Task: estimate the DFT (r2SCAN) result for Al2Y3Zn3 (Cmcm).
Answer: formation energy per atom -0.47 eV per atom

Task: estimate the r2SCAN+D3(BJ)-ATM result for CuO6Y3 (P-1).
Answer: formation energy per atom -3.11 eV per atom

Q: What does DFT (r2SCAN) give for Ir2MgSn2 (P-3m1)?
A: The formation energy per atom is -0.35 eV per atom.

Task: estimate the DFT (r2SCAN) result for Sc3Ag4Al4 (Immm).
Answer: formation energy per atom -0.35 eV per atom

Task: estimate the DFT (r2SCAN) result for Co4Ga3Ti (I4/mmm).
Answer: formation energy per atom -0.34 eV per atom

Q: What does DFT (PBEsol) give for cubic rubidium cadmium fluoride (Pm-3m)?
A: The formation energy per atom is -2.43 eV per atom.

Task: estimate the r2SCAN+rVV10 result for IPdTe (P42/mmc).
Answer: formation energy per atom -0.35 eV per atom

Q: What does r2SCAN+rVV10 give for BaBiBr (P21/m)?
A: The formation energy per atom is -1.71 eV per atom.